First-principles data

[r²SCAN] intermetallic Ba2ZnBi2 (Ibam, No. 72): cell volume V = 759.7 Å³, number of atoms in the cell = 20, volume per atom = 37.98 Å³
[GGA-PBEsol] Hf3Cr2N5 (hafnium chromium nitride) (R-3m, No. 166): cell volume V (hexagonal axes, Z = 3) = 303.8 Å³